Calculated properties

We ran r²SCAN linear response, Monte Carlo on double perovskite OsCrCa2O6 (transition: Curie) and found that its linear-response Curie temperature TC is 369 K. When MnAgAu (Pnma) (transition: Curie) is calculated with PBE linear response, Monte Carlo, the linear-response Curie temperature TC is 527 K.